Computed values

r²SCAN+U and HSE06 predicts that Ta3W(PO4)6 (R3) has a largest longitudinal e of 0.14 C/m², a largest longitudinal d of 1.4 pC/N, a largest shear d of 2.4 pC/N, a size of hydrostatic d of 0.8 pC/N, a largest longitudinal g of 17.2 mV m/N and a largest thickness coupling k2 of 0.2 %.

DFT-r2SCAN predicts that Bi2CrO6 (Aea2, no. 41) has a largest longitudinal e of 7.07 C/m², a largest longitudinal g of 80.3 mV m/N, a largest thickness coupling k2 of 52.4 %, a largest shear thickness coupling k2 of 26.4 % and a largest clamped film e31f of 8.51 C/m².

r²SCAN and PBEsol+U gives Y6NiSi2S14 (P3, no. 143) a largest longitudinal e of 2.05 C/m², a largest longitudinal d of 66.1 pC/N, a largest shear d of 72.7 pC/N, a size of hydrostatic d of 13.1 pC/N, a largest longitudinal g of 186 mV m/N and a largest thickness coupling k2 of 22.1 %.

r²SCAN and HSE06 predicts that cobalt iodate (Co(IO3)2) (P2_1, no. 4) has a largest longitudinal e of 1.30 C/m², a largest longitudinal d of 46.4 pC/N, a largest shear d of 37.4 pC/N, a size of hydrostatic d of 39.2 pC/N, a largest longitudinal g of 465 mV m/N and a largest thickness coupling k2 of 43.1 %.

DFT-r2SCAN gives Y2ScInS6 (R3, no. 146) a largest longitudinal e of 0.55 C/m², a largest longitudinal d of 5.6 pC/N, a largest shear d of 9.5 pC/N, a size of hydrostatic d of 5.6 pC/N, a largest longitudinal g of 33.5 mV m/N and a largest thickness coupling k2 of 1.6 %.

DFT-r2SCAN predicts that Ag2MgGeS4 (Pmn21) has a largest longitudinal e of 0.39 C/m², a largest longitudinal d of 7.5 pC/N, a largest shear d of 15.1 pC/N, a size of hydrostatic d of 0.5 pC/N, a largest longitudinal g of 98.2 mV m/N and a largest thickness coupling k2 of 2.0 %.

r²SCAN+rVV10 and r²SCAN predicts that AgCd2GaSe4 (I-42m, no. 121) has a largest longitudinal e of 0.25 C/m², a largest longitudinal d of 5.5 pC/N, a largest shear d of 11.6 pC/N, a size of hydrostatic d of 0.0 pC/N, a largest longitudinal g of 59.8 mV m/N and a largest thickness coupling k2 of 0.8 %.

DFT-r2SCAN predicts that tetragonal chalcocite (cuprous sulfide) has a largest longitudinal e of 0.00 C/m², a largest longitudinal d of 0.0 pC/N, a largest shear d of 1.8 pC/N, a size of hydrostatic d of 0.0 pC/N, a largest longitudinal g of 0.0 mV m/N and a largest thickness coupling k2 of 0.0 %.

DFT-r2SCAN gives MgCdO2 (I-42d) a largest longitudinal e of 0.95 C/m², a largest longitudinal d of 8.9 pC/N, a largest shear d of 17.2 pC/N, a size of hydrostatic d of 0.0 pC/N, a largest longitudinal g of 110 mV m/N and a largest thickness coupling k2 of 6.5 %.

DFT-r2SCAN gives CuGaSeS (I212121) a largest longitudinal e of 0.02 C/m², a largest longitudinal d of 0.2 pC/N, a largest shear d of 0.6 pC/N, a size of hydrostatic d of 0.0 pC/N, a largest longitudinal g of 2.3 mV m/N and a largest thickness coupling k2 of 0.0 %.

DFT-r2SCAN gives SrLa3MgAlO8 (Amm2) a largest longitudinal e of 0.53 C/m², a largest longitudinal d of 2.7 pC/N, a largest shear d of 5.1 pC/N, a size of hydrostatic d of 1.1 pC/N, a largest longitudinal g of 8.4 mV m/N and a largest thickness coupling k2 of 0.3 %.

r²SCAN+rVV10 and r²SCAN predicts that YBiSe3 (R3m, no. 160) has a largest longitudinal e of 0.84 C/m², a largest longitudinal d of 12.5 pC/N, a largest shear d of 20.8 pC/N, a size of hydrostatic d of 16.3 pC/N, a largest longitudinal g of 124 mV m/N and a largest thickness coupling k2 of 8.5 %.